Computed values

Within r2SCAN meta-GGA, SnCdFr2 (Cmcm) is found to have a volume of the unit cell (16 atoms) of 781.9 Å³.
Within CHGNet 0.3.0 (machine-learned potential), α-Sn (Fd-3m) is found to have a volume of the unit cell (8 atoms) of 294.9 Å³ and a volume per atom of 36.86 Å³.
Within r2SCAN meta-GGA, RbGeSiH (P3m1) is found to have a volume of the unit cell of 88.08 Å³, a number of atoms in the cell of 4 and a volume per atom of 22.02 Å³.
TiAlYSrO6 (Pc) was studied in r2SCAN meta-GGA, where its volume of the unit cell equals 220.0 Å³ and its number of atoms in the cell equals 20.
Si4Ge3C (P-43m) was studied in DFT (PBEsol), where its volume of the unit cell equals 143.4 Å³, its number of atoms in the cell equals 8 and its volume per atom equals 17.92 Å³.
orthorhombic perovskite sodium metaantimonate was studied in r2SCAN meta-GGA, where its volume of the unit cell (20 atoms) equals 226.0 Å³.
Within DFT (PBEsol), ZnAg2 (I4/mmm) is found to have a volume of the unit cell of 94.08 Å³ and a number of formula units Z of 2.
ZrTa7C4 (P3m1) was studied in PET-MAD-S 1.6 (machine-learned potential), where its volume of the unit cell equals 169.5 Å³ and its number of formula units Z equals 1.